Crystal; Space group; Functional; Remark; Net moment per formula unit [μB]
tetragonal Fe1 In2 Se4; I-42m, #121; HSE06 hybrid DFT; other calculations of this phase find no net moment; 4.00
hexagonal Co1 Ni6 Sb1; P-6m2, #187; HSE06 hybrid DFT; another spin order may be lower; 5.53
tetragonal Al3 Co4 Ti1; I4/mmm, #139; r2SCAN meta-GGA; other calculations of this phase find no net moment; 1.34
CrI3; Pm-3m; r2SCAN meta-GGA; another spin order may be lower; 3.00
hexagonal O8 S6 Si4 W3; P-62m, #189; r2SCAN+rVV10; -; 0.00
monoclinic Ru1 S1 Si1; P21/c, #14; r2SCAN meta-GGA; -; 0.00
trigonal Al1 Co1 Cu2 O4; P-3m1, #164; r2SCAN meta-GGA; -; 0.00
Li2BaMg(PO4)2; P-3; HSE06 hybrid DFT; -; 0.00
tetragonal Co3 Ni12 Rh1; P4/mmm, #123; r2SCAN meta-GGA; -; 15.79
triclinic B1 Ca6 H3 Mn8 Na2 O45 Si15; P1, #1; r2SCAN+U; -; 0.00
monoclinic Hf4 N1 Sc1; C2/c, #15; r2SCAN meta-GGA; -; 0.00
trigonal Co9 Cu5; P3m1, #156; DFT (PBEsol); another spin order may be lower; 14.09
orthorhombic Ag2 Cs2 Te4 Zr1; C222, #21; HSE06 hybrid DFT; -; 0.00
Zn2SnO4; P4122; r2SCAN+rVV10; -; 0.00
LaGeCl7; P-3; HSEsol; -; 0.00
Ni2PdSi4; R-3m; r2SCAN meta-GGA; -; 0.00